{"compound": "IrNi₅Cu₂", "space_group": "Immm", "method": "SevenNet-l3i5 (machine-learned potential)", "cell volume V [Å³]": 184.1, "number of atoms in the cell": 16, "volume per atom [Å³]": 11.51}
{"compound": "CoZnO2", "space_group": "R-3m", "method": "rigid-ion Morse (force field)", "unit cell volume (hexagonal axes, 12 atoms) [Å³]": 111.5}
{"compound": "LiZrIrPb", "space_group": "F4̄3m", "method": "r²SCAN", "unit cell volume [Å³]": 280.3, "number of formula units Z": 4}
{"compound": "pyrite-type PdSe₂", "method": "r²SCAN", "cell volume V (12 atoms) [Å³]": 242.6}
{"compound": "CoAuSn4", "space_group": "P4/mmm", "method": "SOGGA", "conventional cell volume (Z = 1) [Å³]": 129.0}
{"compound": "HfTiSnS6", "space_group": "R-3", "method": "rev-vdW-DF2", "unit cell volume (hexagonal axes, 54 atoms) [Å³]": 1167, "volume per atom [Å³]": 21.61}
{"compound": "ScMg₃Au₂", "space_group": "Pmc2₁", "method": "r²SCAN", "unit cell volume (12 atoms) [Å³]": 236.6}
{"compound": "GaIn₂BP₄", "space_group": "Pm", "method": "r²SCAN", "unit cell volume (8 atoms) [Å³]": 162.0, "volume per atom [Å³]": 20.25}
{"compound": "PrPdIn₅", "space_group": "P4/mmm", "method": "r2SCAN+rVV10", "cell volume (7 atoms) [Å³]": 167.1}
{"compound": "Ti2CO2", "space_group": "Pmn21", "method": "r2SCAN+rVV10", "conventional cell volume [Å³]": 819.2, "number of atoms in the cell": 80}
{"compound": "Fr₄HfTe₄", "space_group": "Fmm2", "method": "PET-MAD-S 1.6 (machine-learned potential)", "unit cell volume (Z = 4) [Å³]": 1905}
{"compound": "ZnWF₆", "space_group": "R3̄", "method": "r²SCAN", "conventional cell volume (hexagonal axes) [Å³]": 309.2, "number of formula units Z": 3}